Computed values

## AgCrGeS4 (space group C2/m, monoclinic)
r2SCAN results
formation energy per atom: -0.57 eV atom⁻¹

## Hf2TiVO8 (space group Cm, monoclinic)
PBEsol results
maximum spin magnetic moment on a single atom: 0.947 μ_B

## Cs2AuF (space group Pmmm)
r2SCAN+rVV10 results
energy relative to competing phases: 33 meV per atom

## NaLaO2 (space group R-3m, rhombohedral)
WC results
computed smallest valence-to-conduction band gap at the same k-point: 4.373 eV

## Al2AsP (space group P-4m2), 1 + 1 superlattice
PW91 results
atomic volume: 22.1 A^3/atom

## B2 W0.5Mo0.5 (space group Pm-3m, cubic)
EAM (force field) results
remark: without LO-TO splitting
ω_max(Γ): 196 cm-1

## BaPb2S3 (space group P-3m1, trigonal)
r2SCAN+rVV10 results
ρ_calc: 6.34 g cm⁻³
energy relative to competing phases: 19 meV per atom
cohesive energy: 4.19 eV atom⁻¹

## Li2CuSi (space group F-43m, cubic)
isotropic Eliashberg theory in PBEsol results
T_c (isotropic Migdal–Eliashberg): 0.0 K